Computed values

When Ni2La3C6 (I4/mmm) is calculated with HSEsol, the computed band gap is 0.00 eV.